Calculated properties

Formula  Symmetry  Functional  Remark  Result
rhombohedral CsSbSTe  R3m, rhombohedral  PBEsol  -  cell volume V (hexagonal axes, 12 atoms) 394.5 Å³
cubic TiAu3  Pm-3m, cubic  HSE06  -  cell volume V 70.67 Å³; number of formula units Z 1; volume per atom 17.67 Å³
monoclinic Cu2In  C2/c, monoclinic  HSE12s  -  cell volume V (Z = 4) 185.2 Å³
orthorhombic Hf2GaAl  Cmmm, orthorhombic  LDA  -  cell volume V 140.1 Å³; number of formula units Z 2; volume per atom 17.51 Å³
AlPb  C2/m  MACE-MPA-0 (machine-learned potential)  -  cell volume V (8 atoms) 202.7 Å³
alpha-Na3SbS4  -  r2SCAN  -  cell volume V 373.3 Å³; number of atoms in the cell 16
monoclinic LaYO3  P2_1/m, monoclinic  r2SCAN  -  cell volume V 149.5 Å³; number of formula units Z 2; volume per atom 14.95 Å³
orthorhombic Al4PAs3  Pmm2, orthorhombic  PET-MAD-S 1.6 (machine-learned potential)  -  cell volume V (8 atoms) 178.5 Å³
monoclinic SrMgCdP2  P2_1/c, monoclinic  PBEsol  -  cell volume V 457.2 Å³; number of formula units Z 4
rhombohedral Na4BaSb2  R-3m, rhombohedral  r2SCAN+D4  -  cell volume V (hexagonal axes, 21 atoms) 659.3 Å³
orthorhombic Pb4TeS2Se  Pmmm, orthorhombic  r2SCAN  -  cell volume V 236.6 Å³; number of formula units Z 1
gamma-TeO2  P212121  r2SCAN  -  cell volume V (12 atoms) 190.2 Å³
Zn5HgS4Se2  P3m1  Stillinger-Weber (force field)  -  cell volume V (Z = 1) 260.1 Å³
trigonal KCoPt2O6  P-31m, trigonal  r2SCAN+U  -  cell volume V (10 atoms) 150.6 Å³
hexagonal Ti5Sb3  P6_3/mcm, hexagonal  r2SCAN  -  cell volume V (Z = 2) 303.8 Å³
tetragonal BaSr2Ca2F10  I4/mmm, tetragonal  r2SCAN  -  cell volume V 471.6 Å³; number of formula units Z 2
trigonal Li2ZrN2  P-3m1, trigonal  LDA  -  cell volume V (5 atoms) 48.66 Å³; volume per atom 9.731 Å³
monoclinic PdTeO3  P2_1/m, monoclinic  LDA  -  cell volume V 140.8 Å³; number of formula units Z 2
monoclinic SnSiS2Te2  P2_1, monoclinic  HSE06+D3(BJ)  -  cell volume V 352.3 Å³; number of formula units Z 2
tetragonal Ga5As3Sb2  I-4m2, tetragonal  HSE06  -  cell volume V 505.2 Å³; number of formula units Z 2; volume per atom 25.26 Å³
Rh2Te  Pnma  r2SCAN  -  cell volume V (Z = 4) 202.2 Å³
MnPdPt2O6  Cmmm  r2SCAN+rVV10  not the ground state  cell volume V (20 atoms) 224.8 Å³
Mg2Zn2STe3  R3m  PBEsol  -  cell volume V (hexagonal axes) 672.6 Å³; number of formula units Z 3; volume per atom 28.03 Å³
cubic WRu  Fd-3m, cubic  PBEsol  -  cell volume V (Z = 16) 466.8 Å³